Computed values

compound, symmetry, case, functional, remark, heat of solution from its element [eV]
Co23B6, Fm-3m, dilute titanium atom occupying a cobalt lattice site, r²SCAN, with a chemical potential of 0.0 eV for the replaced atom, -2.03
YbAuIn, P-62m, isolated Bi impurity, r²SCAN, it replaces Au; with a chemical potential of -1.16 eV for the replaced atom, -0.62
γ-TiAl, -, isolated Ga impurity, r²SCAN, it replaces Al; with a chemical potential of -0.74 eV for the replaced atom, -0.89